[SevenNet-0 (machine-learned potential)] CoPS (space group Pca2_1, orthorhombic): unit cell volume (Z = 4) = 160.7 Å³
[HSE06 hybrid DFT] ZnSe (space group P6_422, hexagonal): volume of the unit cell = 125.2 Å³, number of formula units Z = 3
[r2SCAN meta-GGA] Au6In (space group R-3, rhombohedral): volume of the unit cell (hexagonal axes) = 383.5 Å³, number of formula units Z = 3
[r2SCAN meta-GGA] PdF3 (space group R-3, rhombohedral): unit cell volume (hexagonal axes, Z = 6) = 308.2 Å³
[DFT-LDA] BN (space group Fmm2): conventional cell volume = 70.24 Å³, number of atoms in the cell = 8
[r2SCAN meta-GGA] MgIrSb (space group F-43m, cubic): unit cell volume (12 atoms) = 240.2 Å³, volume per atom = 20.02 Å³
[r²SCAN+rVV10] Hf4CN (space group Cmmm, orthorhombic): volume of the conventional unit cell = 188.3 Å³, number of formula units Z = 2
[r²SCAN+rVV10] Ti2SSe2Te (space group P3m1, trigonal): cell volume = 138.0 Å³, number of atoms in the cell = 6
[HSE06 hybrid DFT] MgCdSn2O6 (space group R3): unit cell volume (hexagonal axes) = 362.9 Å³, number of formula units Z = 3, volume per atom = 12.10 Å³
[DFT-LDA] MoPt2-type VPt2 (space group Immm, orthorhombic): unit-cell volume (6 atoms) = 83.14 Å³, volume per atom = 13.86 Å³
[BLYP] Cs4PdPtTe4 (space group C2/m, monoclinic): unit-cell volume (Z = 2) = 857.6 Å³
[optB86b-vdW] KSb5S8 (space group Pc, monoclinic): unit cell volume = 1433 Å³, number of formula units Z = 4, volume per atom = 25.59 Å³
[r2SCAN meta-GGA] Ag2GaBO4 (space group I-4, tetragonal): cell volume (Z = 2) = 179.8 Å³
[r²SCAN+D4] MgZnSi (space group F-43m, cubic): conventional cell volume = 219.5 Å³, number of formula units Z = 4, volume per atom = 18.29 Å³
[r²SCAN+rVV10] Th8C (space group Fm-3m, cubic): unit cell volume (Z = 4) = 1045 Å³
[r2SCAN meta-GGA] V2Ru (space group I4/mmm, tetragonal): cell volume V = 79.14 Å³, number of atoms in the cell = 6
[r2SCAN meta-GGA] α-SrSi2: volume of the conventional unit cell (12 atoms) = 280.2 Å³, volume per atom = 23.35 Å³
[DFT-LDA] Al4CO4 (space group Cmc21): conventional cell volume = 441.2 Å³, number of atoms in the cell = 36, volume per atom = 12.26 Å³
[r²SCAN+rVV10] RbTlBr3 (space group P21/c): unit-cell volume (20 atoms) = 752.4 Å³
[DFT (PBE)] ZnCdTe2 (space group P-4m2, tetragonal): conventional cell volume = 130.9 Å³, number of formula units Z = 1, volume per atom = 32.74 Å³
[r2SCAN meta-GGA] Co2Ni3Zn5 (space group Cmmm, orthorhombic): cell volume V (20 atoms) = 236.0 Å³
[PET-OMat-S (machine-learned potential)] Zr3SnSi (space group Cmmm): volume of the unit cell (Z = 4) = 418.0 Å³
[optB88-vdW] Sr2TaSnO6 (space group P4/mmm, tetragonal): unit cell volume (Z = 1) = 142.4 Å³
[r2SCAN meta-GGA] TiPtCu2 (space group P42/mnm): volume of the conventional unit cell = 215.4 Å³, number of formula units Z = 4